Simulation summary

Q: What does PBEsol+DMFT give for hexagonal TiCr$_2$TaC$_2$ (space group P6$_3$/mmc)?
A: The γ$_{el}$ is 15.930 mJ/(mol K²).

Task: estimate the r2SCAN meta-GGA result for Fe4Co3Ir (space group P4/mmm).
Answer: E_above_hull 13 meV atom⁻¹, cohesive energy (E$_{coh}$) 5.20 eV per atom, DOS at the Fermi level 0.49 per eV per atom, bare electronic specific heat coefficient γ 9.28 mJ/(mol K²), calculated density 10.2 g/cc and energy of formation including the spin-orbit interaction -0.200 eV per atom

Q: What does r²SCAN+U give for monoclinic NiGa$_2$CrO$_6$ (space group C2/c)?
A: The E_above_hull is 70 meV atom⁻¹, the DOS at the Fermi level is 0.03 per eV per atom, the bare electronic specific heat coefficient γ is 0.8 mJ/(mol K²) and the calculated density is 5.48 g/cc.

Task: estimate the r2SCAN meta-GGA result for orthorhombic Pt$_3$In$_2$Sn (space group Cmcm).
Answer: E_above_hull 0.0 meV atom⁻¹, cohesive energy (E$_{coh}$) 4.82 eV per atom, DOS at the Fermi level 0.34 per eV per atom, bare electronic specific heat coefficient γ 4.86 mJ/(mol K²), calculated density 12.74 g/cc and energy of formation including the spin-orbit interaction -0.598 eV per atom

Task: estimate the r²SCAN+rVV10 result for amorphous hafnium niobium yttrium lanthanum oxide (Hf$_{0.58}$Nb$_{0.2}$Y$_{0.12}$La$_{0.1}$O$_{1.99}$) (remark: a learned potential made the glass).
Answer: vibrational entropy at room temperature 2.50 k_B per atom and zero point energy E$_{ZP}$ 66.3 meV atom⁻¹

Task: estimate the r2SCAN meta-GGA result for Mg2InCr3S8 (space group R-3m).
Answer: vibrational contribution to the entropy at 50 K 21 J/(mol K), vibrational contribution to the entropy at 100 K 85 J/(mol K), vibrational contribution to the entropy at 200 K 232 J/(mol K), vibrational contribution to the entropy at 298 K 347 J/(mol K), vibrational contribution to the entropy at 600 K 575 J/(mol K) and vibrational contribution to the entropy at 1000 K 750 J/(mol K)

Q: What does r2SCAN meta-GGA give for orthorhombic La$_5$Co$_2$Al$_3$ (space group Cmcm)?
A: The E_above_hull is 38 meV atom⁻¹, the cohesive energy (E$_{coh}$) is 4.27 eV per atom, the DOS at the Fermi level is 0.89 per eV per atom, the bare electronic specific heat coefficient γ is 20.9 mJ/(mol K²) and the calculated density is 5.82 g/cc.

Q: What does r²SCAN+rVV10 give for tetragonal Ba$_8$As$_5$S (space group I$\bar{4}$)?
A: The E_above_hull is 21 meV atom⁻¹, the cohesive energy (E$_{coh}$) is 4.09 eV per atom, the DOS at the Fermi level is 0.79 per eV per atom, the bare electronic specific heat coefficient γ is 26.2 mJ/(mol K²) and the calculated density is 5.21 g/cc.